DFT (r2SCAN) predicts that Mg2Ag3In (Cmmm) has a real dielectric function ε1(633 nm) of -12 and an ε2 at 633 nm of 26.
r2SCAN with HSE06 band edges predicts that a scandium antisite on the aluminum site (ScAl) in Al4Sc2Ba6O15 (P2/c) (Wyckoff site 4g, x = 0.25, y = 0.25, z = 0.05, growth conditions minimizing the defect's E_form) (remark: further charges may be stable) has a defect formation energy at the valence band maximum (q = -1) of 5.38 eV and a defect formation energy at the valence band maximum (q = -2) of 10.57 eV.